Computed values

* monoclinic ruthenium cobalt nickel silicide (Ru$_{2}$CoNiSi$_{8}$) [P2/m]: LDA cell volume V (Z = 1) 162.7 Å³
* monoclinic Se$_{5}$S [C2]: r2SCAN+rVV10 unit cell volume (Z = 6) 954.0 Å³
* trigonal Sc$_{2}$ZnGeO$_{5}$ [P3m1]: r2SCAN+rVV10 unit cell volume (9 atoms) 108.7 Å³
* trigonal Mg$_{6}$SSe$_{4}$Te [P3m1]: MACE-MPA-0 (machine-learned potential) volume of the unit cell 331.2 Å³, number of formula units Z 1